First-principles data

## ScPtSn (P-62c), 119Sn Mössbauer spectrum
r2SCAN results
isomeric shift of Sn referred to CaSnO$_3$ or SnO$_2$: 1.60 mm/s
tin quadrupole splitting Δ: 0.85 mm/s
EFG V$_{zz}$ (Sn): -9.42 ×10²¹ V/m²
EFG asymmetry parameter η at the Sn site: 0.77

## CaPd$_4$GaSn$_2$ (R-3m), 119Sn Mössbauer spectrum
r2SCAN results
isomeric shift of Sn referred to CaSnO$_3$ or SnO$_2$: 1.75 mm/s
tin quadrupole splitting Δ: -0.96 mm/s
EFG V$_{zz}$ (Sn): 11.5 ×10²¹ V/m²
EFG asymmetry parameter η at the Sn site: 0.00

## Pt$_2$NiSn (P4/mmm), 119Sn Mössbauer spectrum
r2SCAN results
isomeric shift of Sn referred to CaSnO$_3$ or SnO$_2$: 1.36 mm/s
tin quadrupole splitting Δ: 0.16 mm/s
EFG V$_{zz}$ (Sn): -1.88 ×10²¹ V/m²
EFG asymmetry parameter η at the Sn site: 0.00

## PrRhSn (P-62m), 119Sn Mössbauer spectrum
r2SCAN results
isomeric shift of Sn referred to CaSnO$_3$ or SnO$_2$: 1.76 mm/s
tin quadrupole splitting Δ: 0.77 mm/s
EFG V$_{zz}$ (Sn): -8.45 ×10²¹ V/m²
EFG asymmetry parameter η at the Sn site: 0.79

## Ag$_9$Au$_2$Sn (P4/mmm), 119Sn Mössbauer spectrum
r2SCAN results
isomeric shift of Sn referred to CaSnO$_3$ or SnO$_2$: 2.14 mm/s

## Au$_5$AlSn (C2/c), 119Sn Mössbauer spectrum
r2SCAN results
isomeric shift of Sn referred to CaSnO$_3$ or SnO$_2$: 2.25 mm/s
tin quadrupole splitting Δ: 1.79 mm/s
EFG V$_{zz}$ (Sn): -19.0 ×10²¹ V/m²
EFG asymmetry parameter η at the Sn site: 0.93

## TiSn$_2$Se$_6$ (C2/m), 119Sn Mössbauer spectrum
r²SCAN+rVV10 results
isomeric shift of Sn referred to CaSnO$_3$ or SnO$_2$: 1.36 mm/s
tin quadrupole splitting Δ: -0.31 mm/s
EFG V$_{zz}$ (Sn): 3.70 ×10²¹ V/m²
EFG asymmetry parameter η at the Sn site: 0.19

## Sc$_3$RhIn$_3$Sn$_2$ (P-62m), 119Sn Mössbauer spectrum
r2SCAN results
isomeric shift of Sn referred to CaSnO$_3$ or SnO$_2$: 1.75 mm/s
tin quadrupole splitting Δ: 0.93 mm/s
EFG V$_{zz}$ (Sn): -11.3 ×10²¹ V/m²
EFG asymmetry parameter η at the Sn site: 0.00